First-principles data

According to DD-RSH-CAM, Mg on Al's site in alpha-Al2O3 (space group R-3c) (remark: further charges may be stable) has a charge-state transition level (+1/0) referenced to the VBM of 1.61 eV, a charge-state transition level (+1/0) under the CBM of 8.45 eV, a charge-state transition level (0/-1) referenced to the VBM of 2.22 eV and a charge-state transition level (0/-1) under the CBM of 7.83 eV. When Al2O3 (sapphire, R-3c) is measured, the defect level above the valence band is 0.7 eV (single crystal, for Mg, 220 to 300 K, acceptor, thermal energy to free trapped hole, compensated crystals after UV excitation, thermal recombination kinetics). According to PBE0, Si on Al's site next to interstitial N in wurtzite AlN (space group P63mc) (remark: the host may rearrange around Si_Al–N_i(-2)) has a charge-state transition level (0/-2) referenced to the VBM of 5.01 eV. According to HSE06, an Au–In defect pair (Au_Si–In_Si) in diamond cubic Si (space group Fd-3m, no. 227) has a charge-state transition level (+1/0) referenced to the VBM of 0.22 eV, a charge-state transition level (+1/0) under the CBM of 0.93 eV, a charge-state transition level (0/-1) referenced to the VBM of 0.66 eV, a charge-state transition level (0/-1) under the CBM of 0.49 eV, a charge-state transition level (-1/-2) referenced to the VBM of 1.07 eV and a charge-state transition level (-1/-2) under the CBM of 0.07 eV. According to HSE06, a vacancy on the Si sublattice in stannite Cu2ZnSiS4 has a charge-state transition level (-3/-4) referenced to the VBM of 2.19 eV and a charge-state transition level (-3/-4) under the CBM of 0.35 eV. At the r²SCAN with HSE06 band edges level, Mo substituting for Ga in zinc-blende GaAs shows a charge-state transition level (+1/0) referenced to the VBM of 0.86 eV, a charge-state transition level (+1/0) under the CBM of 0.49 eV, a charge-state transition level (0/-1) referenced to the VBM of 1.11 eV and a charge-state transition level (0/-1) under the CBM of 0.24 eV. Experiment gives GaAs (F-43m) a defect level below the conduction band of 0.806 eV (for Mo, acceptor, substitutional, Ga site uncertain, luminescence). At the r²SCAN with HSE06 band edges level, the O self-interstitial in inverse spinel Zn2SnO4 (space group Imma, no. 74) shows a charge-state transition level (+1/0) referenced to the VBM of 1.11 eV and a charge-state transition level (+1/0) under the CBM of 1.70 eV. According to HSE06, O substituting for Sb in monoclinic CdSnSbP (space group Cc, no. 9) has a charge-state transition level (+1/0) referenced to the VBM of 0.59 eV and a charge-state transition level (+1/0) under the CBM of 0.00 eV. According to HSE06, an Y–H defect pair (Y_La–H_i) in A-La2O3 has a charge-state transition level (+1/-1) referenced to the VBM of 3.42 eV and a charge-state transition level (+1/-1) under the CBM of 1.89 eV. At the r²SCAN+rVV10 with HSE06 band edges level, a Cl antisite on the Se site in monoclinic AgBi2Se3Cl (space group P2_1/m, no. 11) (atomic position 2e: 0.2, 0.25, 0.66) shows a charge-state transition level (+1/0) referenced to the VBM of 1.10 eV and a charge-state transition level (+1/0) under the CBM of 0.00 eV. According to DD-RSH-CAM, Pt substituting for Ti in rutile (TiO2) has a charge-state transition level (-1/-2) referenced to the VBM of 3.54 eV and a charge-state transition level (-1/-2) under the CBM of 0.53 eV. At the DD-RSH-CAM level, Si substituting for Al in rhombohedral ordered In0.5Al0.5As (space group R3m, no. 160) shows a charge-state transition level (+1/0) referenced to the VBM of 1.53 eV and a charge-state transition level (+1/0) under the CBM of 0.00 eV. At the HSE06 level, an interstitial H atom in monoclinic SrLaMgTaO6 (space group Pc, no. 7) shows a charge-state transition level (+1/-1) referenced to the VBM of 4.12 eV and a charge-state transition level (+1/-1) under the CBM of 1.68 eV.